Simulation summary

At the r²SCAN level, Y2ScCu6 [P6/mmm] shows a second-order elastic constant C11 of 147 GPa, a second-order elastic constant C12 of 103 GPa, a second-order elastic constant C13 of 64.4 GPa, a second-order elastic constant C33 of 96.5 GPa and a second-order elastic constant C44 of 17.8 GPa. According to r²SCAN, LaRuZnGa2 [P4/mmm] has a magnitude of e²qQ/h at the Ru site of 6.83 MHz, a maximum ruthenium nuclear quadrupole resonance (NQR) frequency of 2.05 MHz, an electric field gradient (EFG) V_zz at zinc nuclei of -12.0 ×10²¹ V/m², an asymmetry parameter of the electric field gradient at Zn of 0.00, a magnitude of e²qQ/h at the Zn site of 35.3 MHz and a maximum zinc nuclear quadrupole resonance (NQR) frequency of 10.6 MHz. According to r²SCAN, Sr₅Bi₂OTe [P4/mmm, #123] (under 3 GPa) has a m_h* (harmonic average over directions) of 0.207 mₑ. At the r²SCAN level, the La₂Y₃Pd₂ (001) surface [C2/m, #12] (terminated by half a plane of Y, with La beneath) shows a specific surface energy of 0.97 J/m2. At the r2SCAN+U level, CuCoV4O12 [P1] (at 300 K) shows a phonon thermal conductivity (κ_ph) of 2.2 W/(m·K), a κ_L (isotopically pure) of 2.2 W/(m·K), a phonon thermal conductivity for a grain size of 100 nm of 1.9 W/(m·K), a phononic thermal diffusivity of 0.94 mm²/s, a constant-volume volumetric heat capacity ρc_v of 2.31 MJ/(m³ K) and a heat-capacity-weighted anharmonic phonon linewidth as a percentage of frequency of 4.5. At the r²SCAN level, LaScRuO6 [P312] shows a density of states at the Fermi energy of 0.42 per eV per atom. At the LDA level, La3Ir7Pd2 [R-3m] (remark: doubtful: it includes the strain energy of another functional's geometry) shows a formation enthalpy of -0.55 eV atom⁻¹. According to r²SCAN, substitutional P on the Ge or Si site at the SiO₂/Si₀.₇₅Ge₀.₂₅(001) heterointerface (0.83×10¹⁴ atoms/cm²) (remark: a nearly equal site gives another shift; includes band bending; an idealized interface; this method failed its lab check) has a dopant-induced potential step at the SiO₂/Si₀.₇₅Ge₀.₂₅ interface (positive when SiO₂ bands rise relative to Si₀.₇₅Ge₀.₂₅) of -0.58 eV. According to optB88-vdW, CaCd2Zn2Te5 [R3m] (remark: doubtful: it includes the strain energy of another functional's geometry) has a formation enthalpy of -0.59 eV atom⁻¹. At the AM05 level, Ti₂NbV₂Fe [C2/m, #12] (remark: doubtful: it includes the strain energy of another functional's geometry) shows an energy of mixing ΔE_mix (reference states: Ti₂V₃Fe and Ti₂Nb₃Fe, both in space group R3̄m) of 25.74 meV atom⁻¹. At the HSE06 level, Sr₂YPdO₆ [P2₁/c, #14] shows a calculated energy gap of 0.57 eV. At the r2SCAN+U level, LiMoSiO₄ [Cmcm, #63] shows an average Bader volume per Li atom of 3.1 Å3, an average Bader volume per Mo atom of 12.2 Å3, an average Bader volume per Si atom of 2.9 Å3 and an average Bader volume per O atom of 13.8 Å3.